First-principles data

KRhS2 [R-3m] by DFT-HSE06 -> calculated Eg (direct) 2.334 eV
C6H2F4O2 [P21/c], at 3 GPa by HSE06+D3 -> calculated Eg (direct) 4.367 eV
AuRhS2 [P2/c] by optB88-vdW -> calculated Eg (direct) 0.452 eV
LuHO2 [P21/m], using the DyHO2 cell parameters by OFR2 -> calculated Eg (direct) 3.712 eV
RbKZnO2 [I4mm] by DFT-r2SCAN -> calculated Eg (direct) 2.454 eV
rock-salt gallium nitride by TPSS -> calculated Eg (direct) 2.480 eV; vs measured: GaN (P63mc): band gap = 3.3 eV (298 K)
KLa2NbO6 [C2/m], +3% biaxial strain in the (010) plane, other dimensions held by GW (G₀W₀@HSE06) -> calculated Eg (direct) 5.834 eV
indium tantalate [C2/m], ε_[010] = +1.5%, uniaxial by AK13 -> calculated Eg (direct) 4.857 eV